DFT results

Task: estimate the DFT-PBEsol result for perovskite KZnF3 (space group #221).
Answer: unit-cell volume 66.84 Å³ and number of atoms in the cell 5

Task: estimate the r²SCANh result for Hg4TeSe3 (space group #121).
Answer: volume of the unit cell 490.7 Å³, number of formula units Z 2 and volume per atom 30.67 Å³

Task: estimate the rVV10 result for In3Ga3N4Sb2 (space group #156).
Answer: cell volume 225.1 Å³ and number of formula units Z 1

Q: What does DFT-PBEsol give for NbVN2 (space group #187)?
A: The unit cell volume is 38.23 Å³ and the number of atoms in the cell is 4.

Task: estimate the DFT (LDA) result for SnSe2 (space group #166).
Answer: volume of the unit cell (hexagonal axes, 9 atoms) 223.7 Å³

Q: What does HSE12+SOC give for Au2Cu3NiSn2 (space group #38)?
A: The cell volume V is 249.9 Å³ and the number of atoms in the cell is 16.

Q: What does MACE-MPA-0+D3(BJ) (machine-learned potential) give for BiS2 (space group #12)?
A: The volume of the unit cell is 309.7 Å³, the number of formula units Z is 4 and the volume per atom is 25.81 Å³.

Q: What does r²SCAN+D3(BJ) give for SbS2 (space group #205)?
A: The unit cell volume is 266.1 Å³, the number of atoms in the cell is 12 and the volume per atom is 22.17 Å³.

Task: estimate the DFT (LDA) result for Sn6CSi3 (space group #160).
Answer: volume of the unit cell (hexagonal axes) 734.3 Å³ and number of atoms in the cell 30

Q: What does PET-OMat-S (machine-learned potential) give for LaPtZn (space group #187)?
A: The unit-cell volume is 68.02 Å³ and the number of formula units Z is 1.

Task: estimate the OFR2 result for antiperovskite Co3SnC (space group Pm-3m).
Answer: unit cell volume 55.30 Å³, number of atoms in the cell 5 and volume per atom 11.06 Å³

Task: estimate the DFT-HSE06 result for La3Ni2N3P2 (space group #139).
Answer: cell volume (20 atoms) 306.1 Å³ and volume per atom 15.31 Å³